Simulation summary

[a dielectric-dependent hybrid + spin-orbit coupling] Sr0.5Pb0.5TiO3/NaNbO3 on SrTiO3(001): VBM of Sr0.5Pb0.5TiO3 relative to NaNbO3 = 1.212 eV, calculated E_g(Sr0.5Pb0.5TiO3) = 2.535 eV, calculated E_g(NaNbO3) = 3.481 eV
[HSE06 + spin-orbit coupling] junction between In0.125Al0.4375Ga0.4375As0.8125P0.1875 and Ge grown on Ge(110): VBM of In0.125Al0.4375Ga0.4375As0.8125P0.1875 relative to Ge = -0.892 eV, calculated E_g(In0.125Al0.4375Ga0.4375As0.8125P0.1875) = 1.90 eV, calculated E_g(Ge) = 0.716 eV
[HSE06 + spin-orbit coupling] junction between AlxGa1−xN (x = 0.9375) and AlxGa1−xN (x = 0.625) grown on GaN(0001) (remark: this method failed a lab check: barrier for holes): VBM of Al0.9375Ga0.0625N relative to Al0.625Ga0.375N = -0.141 eV
[HSE06 + spin-orbit coupling] junction between AlxGa1−xN (x = 0.25) and AlxGa1−xN (x = 0.5625) grown on GaN(0001) (remark: this method failed a lab check: barrier for holes): VBM of Al0.25Ga0.75N relative to Al0.5625Ga0.4375N = 0.148 eV
[a dielectric-dependent hybrid + spin-orbit coupling] junction between PbZrxGe1−xO3 (x = 0.25) and SrZrxGe1−xO3 (x = 0.5) grown on YInO3(001): VBM of PbZr0.25Ge0.75O3 relative to SrZr0.5Ge0.5O3 = 1.063 eV, calculated E_g(PbZr0.25Ge0.75O3) = 2.972 eV, calculated E_g(SrZr0.5Ge0.5O3) = 6.516 eV
[a dielectric-dependent hybrid + spin-orbit coupling] junction between β-AlInxGa1−xO3 (x = 0.25) and β-(InxGa1−x)2O3 (x = 0.125) grown on β-Ga2O3(001) (remark: this method failed a lab check: barrier for holes): VBM of β-AlIn0.25Ga0.75O3 relative to β-In0.25Ga1.75O3 = -0.143 eV
[a dielectric-dependent hybrid + spin-orbit coupling] junction between K0.5Na0.5Ta0.25Nb0.75O3 and Ba0.5Pb0.5Ti0.75Ge0.25O3 grown on K0.5Na0.5Ta0.25Nb0.75O3(001): VBM of K0.5Na0.5Ta0.25Nb0.75O3 relative to Ba0.5Pb0.5Ti0.75Ge0.25O3 = -0.943 eV, calculated E_g(K0.5Na0.5Ta0.25Nb0.75O3) = 3.202 eV, calculated E_g(Ba0.5Pb0.5Ti0.75Ge0.25O3) = 2.629 eV
[a dielectric-dependent hybrid + spin-orbit coupling] BiScO3/Ba0.5Pb0.5HfO3 on BiScO3(001): VBM of BiScO3 relative to Ba0.5Pb0.5HfO3 = 0.365 eV, calculated E_g(BiScO3) = 3.488 eV, calculated E_g(Ba0.5Pb0.5HfO3) = 3.945 eV